Calculated properties

With r²SCAN, we obtain for LaAg₄Al₈ [#139] a bulk modulus of 94 GPa.